DFT results

Task: estimate the r²SCAN result for Co6HfGe4 [P-6m2].
Answer: formation energy -0.2 eV per atom